{"formula": "trigonal Al3PAs2", "sg": "P3m1, trigonal", "xc": "DFT-PBEsol", "cell volume [Å³]": 132.1, "number of atoms in the cell": 6}
{"formula": "Cs3ZnBr5", "sg": "I4/mcm", "xc": "SevenNet-0 (machine-learned potential)", "unit-cell volume [Å³]": 1506, "number of atoms in the cell": 36, "volume per atom [Å³]": 41.82}